Calculated properties

scandium telluride (Sc2Te) [P63/mmc] by r2SCAN => unit cell volume 158.3 Å³, number of atoms in the cell 6, volume per atom 26.38 Å³
BaBi2O4 [R-3m] by HSE06+D3 => unit cell volume (hexagonal axes) 431.7 Å³, number of atoms in the cell 21
intermetallic Sc3Ag2In [P4/mmm] by PBEsol => unit cell volume 120.9 Å³, number of formula units Z 1
WC [F-43m] by LDA => unit cell volume 99.41 Å³, number of formula units Z 4, volume per atom 12.43 Å³
LaGeBO5 [P31] by HSE06 => unit cell volume (Z = 3) 291.8 Å³
Pd3TeS3Se2 [Cm] by PBEsol => unit cell volume 332.3 Å³, number of formula units Z 2
gadolinium copper antimonide (GdCuSb2) [P4/nmm] by r2SCAN => unit cell volume 185.6 Å³, number of formula units Z 2
CsPbI3 [Amm2] by MACE-MPA-0 (machine-learned potential) => unit cell volume 1022 Å³, number of formula units Z 4, volume per atom 51.12 Å³